Simulation summary

Within PBEsol+DMFT, SrMnIrAs<sub>2</sub> (strontium manganese iridium arsenide) (space group F222) (uniaxial strain ε = -0.8% along [001]) is found to have a maximum dynamically screened moment of a d shell in the paramagnetic state of 2.423 μB and a largest instantaneous d-shell moment m<sub>inst</sub> of 2.901 μB.
Within PBEsol+DMFT, Fe<sub>4</sub>Ni<sub>2</sub>InGa intermetallic (space group P-4m2) (in the unit cell of Fe<sub>4</sub>Ni<sub>2</sub>AlGa) is found to have a maximum dynamically screened moment of a d shell in the paramagnetic state of 2.410 μB and a largest instantaneous d-shell moment m<sub>inst</sub> of 2.659 μB.